DFT results

At the vdW-DF2 level, Mg₂CdZnO₄ [I-42m] shows an effective mass of electrons of 0.26 m₀.
At the r2SCAN meta-GGA level, Al₆GaP₄As₃ [R3m] (-1.6% (0001) biaxial strain) shows an effective mass of electrons of 0.33 m₀.
At the r2SCAN meta-GGA level, CsInS₂ [I-4m2] shows an effective mass of electrons of 0.27 m₀.
At the r²SCAN+U level, AgUF₆ [R-3] shows an effective mass of electrons of 6.80 m₀.
At the HSE06 hybrid DFT level, B20 OsSi (remark: doubtful: two programs disagree under PBEsol) shows an effective mass of electrons of 1.58 m₀.
At the r2SCAN meta-GGA level, PbGe₃Sn₈S₈Te₂Se₂ [Cm] shows an effective mass of electrons of 0.51 m₀.
According to r²SCAN+rVV10, SnO [Pmn21] has an effective mass of electrons of 0.36 m₀.
According to HSE06 hybrid DFT, SbAlO₂S [P4mm] has an effective mass of electrons of 0.38 m₀.
According to r2SCAN meta-GGA, CsSbPoO₆ [Imma] has an effective mass of electrons of 0.33 m₀.
According to r²SCAN+D3(BJ), SnS2 [R-3m] (+0.5% biaxial strain in the (10-10) plane) has an effective mass of electrons of 0.56 m₀.
According to r2SCAN meta-GGA, KSmPdO3 [C2/m] has an effective mass of electrons of 0.54 m₀.
According to r²SCAN+rVV10, IrTe₆Br₃ [R-3c] (-0.75% axial strain in the [0001] direction) has an effective mass of electrons of 0.35 m₀.
According to r2SCAN meta-GGA, CsTlCuF6 [Imma] has an effective mass of electrons of 1.70 m₀.
At the optB88-vdW level, Rb2SrCdCl6 [Fm-3m] shows an effective mass of electrons of 0.39 m₀.
According to r2SCAN meta-GGA, NaCa3IrO6 [R-3c] has an effective mass of electrons of 6.50 m₀.
According to r²SCAN+D3(BJ), In2GaAl2P3Sb2 [Cm] has an effective mass of electrons of 0.41 m₀.
According to r2SCAN meta-GGA, CsTl₂NbF₈ [P2/m] has an effective mass of electrons of 26.00 m₀.
According to r²SCAN+rVV10, Rb2CaPaS4 [P2/m] has an effective mass of electrons of 2.20 m₀.
According to DFT (PBEsol), Ca₂CN₂F₂ [P-3m1] has an effective mass of electrons of 0.65 m₀.
At the r²SCAN+rVV10 level, C₁₈H₄N₂O₄ [P2₁/c] shows an effective mass of electrons of 2.70 m₀.
At the r²SCAN+rVV10 level, Cs₂PdH₂ [Pnnm] shows an effective mass of electrons of 0.62 m₀.
According to r2SCAN meta-GGA, Cs₅RbF₆ [C2/m] has an effective mass of electrons of 0.44 m₀.
At the r2SCAN meta-GGA level, LiAgSc2Se4 [P2/m] shows an effective mass of electrons of 0.93 m₀.
According to r²SCAN+rVV10, NaVP₂Se₆ [C2] has an effective mass of electrons of 2.80 m₀.